Computed values

phonons at Γ and the response to a field (r2SCAN+rVV10) gives SnSe2 (tin diselenide) (space group P4_2/nmc) (temperature: 300, bands: hse06, carriers: electrons, doping: 19) a static dielectric constant used in AMSET of 11.4 and an effective polar phonon frequency in energy units of 17 meV. phonons at Γ and the response to a field (r2SCAN) predicts that wurtzite beryllium oxide (space group P6_3mc) (temperature: 300, bands: hse06, carriers: holes, doping: 19) has a static dielectric constant used in AMSET of 6.9 and an effective polar phonon frequency in energy units of 137 meV.